First-principles data

According to DFT (r2SCAN), Ag5Al2 [C2/m] has an interband ε_2 averaged over 800–2500 nm of 19.

According to r2SCAN-L, NiO4V [P2/c] has a magnetic moment per atom of 0.2 μB/atom.